Computed values

crystal, space group, case, functional, remark, result, measured
B4N3As, "P3m1, trigonal", -1.2% biaxial strain in the (0001) plane, BLYP, -, N(E) within ~0.2 eV of EF 0.167 states/eV per atom; strain-induced change in total energy 3.583 meV/atom; mean in-plane normal stress in the tension-positive convention -3.078 GPa, -
C13H10Cl2N2O, "P-1, triclinic", -, HSE06, -, theoretical bandgap energy 3.46 eV, -
rhombohedral Lu6MoO12, -, on the lattice of Y6MoO12, r2SCAN, -, theoretical bandgap energy 2.38 eV, -
TiVNi2Si4 (titanium vanadium nickel silicide), "P4/mmm, tetragonal", -, PBEsol, -, lowest optical-branch frequency at the BZ center (negative for an imaginary mode) 68.81 1/cm, -
CaHg3F8 (calcium mercury fluoride), "Pm-3m, cubic", -, r2SCAN, -, maximum zone-centre phonon frequency ω_max of the modelled cell 380.9 1/cm; alloy formation enthalpy from the Fm-3m parent compounds CaF2 and HgF2 0.287 meV/atom, -
BeSiN2, Cm, -, r2SCAN, -, mass density 3.23 g/cm3; crystal binding energy relative to isolated atoms 5.87 eV/atom, "BeSiN2 (wurtzite, P63mc): density = 3.12 g/cm³ (pycnometric)"
Dy2HfRu3, P4/mmm, -, PBEsol, -, bulk modulus B 154 GPa, -
intermetallic ZrRh6Ga5, "Cmmm, orthorhombic", -, r2SCAN, -, bulk modulus B 205 GPa, -
MgH4S2Cl2, C2/m, -, HSE06, -, theoretical direct band gap 4.85 eV; theoretical electronic band gap Eg with SOC included 4.85 eV, -
Cs2LiAgF6 (cesium lithium silver fluoride), "P-3m1, trigonal", -, r2SCAN, -, effective density of states at the valence band edge at room temperature 2.4e+21 cm⁻³; separation of the two highest valence bands in the VBM spin channel 0.00 eV; absolute VBM↑–VBM↓ separation 0.89 eV, -
La2Mg2Rh4B (lanthanum magnesium rhodium boride), "I4/mmm, tetragonal", -, r2SCAN, -, ρλ along the worst axis 16.6 ×10⁻¹⁶ Ω m², -
Ca3Ga3Ge2NbO14, P321, -, HSE06, -, theoretical direct band gap 5.29 eV; theoretical electronic band gap Eg with SOC included 5.20 eV; mass density 4.50 g/cm3; energy above the lowest-energy combination of other phases 20 meV/atom, -
Sr3MgIrO6 (strontium magnesium iridium oxide), "R-3c, rhombohedral", -, r2SCAN, -, "pressure derivative of the band gap -8.7 meV/GPa; theoretical band-gap deformation potential dE_g/d ln V 1.04 eV; theoretical derivative of the smallest direct gap with respect to ln V 0.74 eV; normalized volume derivative of the magnetic moment, (V/M)(dM/dV) 0.08; bulk modulus of elasticity 119 GPa", -
Bi2CuCoO6 (bismuth copper cobalt oxide), "I4/m, tetragonal", -, r²SCAN+U+rVV10, -, formation energy from the elements -1.06 eV/atom, -
Ti2SiMoC4, "P3m1, trigonal", -3% biaxial strain in the (0001) plane, TPSS, -, N(E) within ~0.4 eV of EF 0.359 states/eV per atom, -
Cs2Tl2IrO4 (cesium thallium iridium oxide), "C2/m, monoclinic", -, HSE06, -, theoretical direct band gap 1.93 eV, -
Zr5Sn2C3 (zirconium tin carbide), "R-3m, rhombohedral", -, r2SCAN, -, modulus of rigidity (G) 101 GPa; Young's modulus (Y) 248 GPa; Poisson ratio 0.22; mass density 7.09 g/cm3; bulk modulus of elasticity 149 GPa; universal anisotropic index 0.00, -
Sb2OTe2, "C2/m, monoclinic", -, r²SCAN with spin–orbit coupling, "The undoped crystal's own electrons and holes change the coefficient by 10 μV/K or more up to 10¹⁹ per cm³ at 300 K, up to 10²⁰ at 600 K and up to 10²⁰ at 900 K, and the second set's often at heavier doping and lower temperature too. Those values, of which some even have their sign reversed, hang on the gap, and on giving electrons and holes the same relaxation time. r2SCAN usually makes a gap too narrow. HSE06 gives these bands a gap of 0.35 eV", zero-doping Seebeck coefficient at room temperature in the third most conductive principal direction 182 μV/K; zero-doping Seebeck coefficient at 600 K in the third most conductive principal direction 139 μV/K; zero-doping Seebeck coefficient at 900 K in the third most conductive principal direction 127 μV/K, -
Ti3N (titanium nitride), "R-3c, rhombohedral", "(0001)-oriented surface, terminated by N over 3 Ti and, on the other side, terminated by 3 Ti over N", r2SCAN, -, average surface formation energy 2.70 J/m2; mean tensile surface stress τ (in-plane average) 1.0 N/m, -
intermetallic Zr4FeRu3Co16, "P-43m, cubic", -, PBEsol, -, magnetic moment 1.11 Bohr magnetons per atom, -
TaMnRuPt, Pmmm, -, r2SCAN, -, stiffness coefficient c11 366 GPa; stiffness coefficient c12 228 GPa; stiffness coefficient c13 185 GPa; stiffness coefficient c22 306 GPa; stiffness coefficient c23 148 GPa; stiffness coefficient c33 305 GPa, -
α-selenium(IV) oxide, -, "neutral vacancy on the Se sublattice (VSe), Se-rich", r²SCAN+rVV10, -, net magnetic moment change Δμ 0.0 μB, -
intermetallic AgAu2In2, "Pmmn, orthorhombic", -, r2SCAN, -, theoretical bandgap energy 0.00 eV, -
chromium(III) metaphosphate, "P-6c2, hexagonal", -, r²SCAN+U, -, average Bader volume per Cr atom 7.6 Å^3; average Bader volume per P atom 2.8 Å^3; average Bader volume per O atom 16.0 Å^3, -